Calculated properties

Cu2ZnSiTe2Se2 (space group C2), As on Se's site by r2SCAN, against HSE06's band edges → depth of the deepest CTL from the closest band edge 0.16 eV, acceptor ionisation energy (E$_{A}$ − E$_{V}$) 0.16 eV, defect capture barrier E$_{b}$ (classical) 4.09 eV, acceptor-related emission peak energy 1.11 eV
Cu$_{2}$HgIn$_{2}$S$_{5}$ (space group Cm, #8), Si$_{\mathrm{Cu}}$ by r2SCAN, against HSE06's band edges → depth of the deepest CTL from the closest band edge 0.15 eV